Computed values

DFT-PBEsol predicts that Mn₃Co₃Si₂ in R3m has a current-weighted electron mean free path at 300 K of 1.9 nm and a transport spin polarization P (majority minus minority) of 100 %. DFT-r2SCAN predicts that Na₂Np₂O₇ in P2₁/c has an energy separation to the next valence band of the same spin of 0.00 eV.